When TiRuFeGe [F$\bar{4}$3m, cubic] is calculated with PBEsol, the unit cell volume (Z = 4) is 204.2 Å³ and the volume per atom is 12.76 Å³.
We ran PET-OMat-S+D3(BJ) (machine-learned potential) on Mg$_2$HfGeO$_6$ [R3, rhombohedral] and found that its unit cell volume (hexagonal axes, 30 atoms) is 318.6 Å³.
We ran r2SCAN+U on Na$_3$NiO$_3$ [P$\bar{1}$, triclinic] and found that its unit cell volume is 188.4 Å³ and its number of atoms in the cell is 14.
We ran r2SCAN on Rb$_2$ZnO$_2$ [I4/mmm, tetragonal] and found that its unit cell volume (10 atoms) is 230.9 Å³.
We ran r2SCAN on Li$_2$BiIO$_5$ [P2$_1$2$_1$2$_1$, orthorhombic] and found that its unit cell volume is 490.3 Å³ and its number of formula units Z is 4.
When Fr2LiBiBr6 [Fm-3m] is calculated with r2SCAN+rVV10, the unit cell volume is 1377 Å³, the number of formula units Z is 4 and the volume per atom is 34.43 Å³.
We ran r2SCAN on Sc$_5$AsSe$_5$ [C2/m, monoclinic] and found that its unit cell volume (22 atoms) is 482.5 Å³ and its volume per atom is 21.93 Å³.
We ran PBEsol on CaYB$_2$S$_6$ [R$\bar{3}$, rhombohedral] and found that its unit cell volume (hexagonal axes, Z = 3) is 666.2 Å³.